With r²SCAN, we obtain for Mg4PtAu (P4/mmm) an average interband ε₂ between 800 and 2500 nm of 27. With r²SCAN, we obtain for trigonal PdCuAl3 (P3m1, #156) an average interband ε₂ between 800 and 2500 nm of 14. Calculations on Ti2PdPtCu2Ga2 (P-4m2) with r²SCAN yield an average interband ε₂ between 800 and 2500 nm of 27. Calculations on orthorhombic LaRh3BP (Cmcm, #63) with r²SCAN yield an average interband ε₂ between 800 and 2500 nm of 26. With r²SCAN, we obtain for tetragonal Sr2Mg4GaSn3 (P-4m2, #115) an average interband ε₂ between 800 and 2500 nm of 11. With r²SCAN, we obtain for hexagonal close-packed lutecium an average interband ε₂ between 800 and 2500 nm of 20. Calculations on monoclinic KAg2Sb2 (C2/m, #12) with r²SCAN+rVV10 yield an average interband ε₂ between 800 and 2500 nm of 6.1. With r²SCAN, we obtain for tetragonal YRu2Si2 (I4/mmm, #139) an average interband ε₂ between 800 and 2500 nm of 22. With r²SCAN+rVV10, we obtain for tetragonal La5SnBi4 (I4/m, #87) an average interband ε₂ between 800 and 2500 nm of 13. Calculations on orthorhombic CaYCu2Si4 (Amm2, #38) with r²SCAN yield an average interband ε₂ between 800 and 2500 nm of 29. With r²SCAN, we obtain for Sr2Ir2Ge2B (C2/m) an average interband ε₂ between 800 and 2500 nm of 15. Calculations on orthorhombic YW3B4 (Pmm2, #25) with r²SCAN yield an average interband ε₂ between 800 and 2500 nm of 33.